1. CrBiAsO6 (space group C2, #5): r²SCAN+U shear modulus 62.7 GPa, Young's modulus 166 GPa, Poisson ratio 0.32, density 6.72 g/cm³, hydrostatic bulk modulus 151 GPa, universal anisotropy index 2.4
2. BiIrF8 (space group P21/m): r²SCAN+rVV10 energy above hull 8 meV/atom, cohesive energy 3.76 eV/atom, density 6.42 g/cm³, formation energy with spin-orbit coupling -1.998 eV/atom
3. CaCu6Ga12 (space group R-3m): DFT (r2SCAN) volume 16.2 Å³ per atom
4. Ag2Pt3Pd4 (space group C2/m, #12): DFT (r2SCAN) mean Bader charge (Pd) 0.06 e, mean Bader charge (Pt) -0.23 e, mean Bader charge (Ag) 0.22 e
5. Zn4P6N12Se (space group I-43m, #217): DFT (r2SCAN) (remark: signs depend on the cell's orientation) Pockels coefficient (r41) -0.79 pm/V
6. In2B2PSbAs2 (space group Pm, #6): DFT (PBEsol) energy of formation 0.22 eV per atom
7. Nb4CP2N (space group P-3m1, #164): DFT (PBEsol) (remark: without LO-TO splitting) top optical phonon 623 cm⁻¹
8. MnBiS2Cl (space group Pnma, #62), (100) face, top layer half a plane of S, then Bi: DFT (r2SCAN) tensile surface stress averaged over directions 0.2 N/m